Simulation summary

Calculations on interstitial Mg in Y4ZnSi3 (space group Pmm2) with r2SCAN meta-GGA (remark: with one Zn atom pushed out of its site, with the framework broken) yield a binding energy of one added Mg atom of -2.09 eV.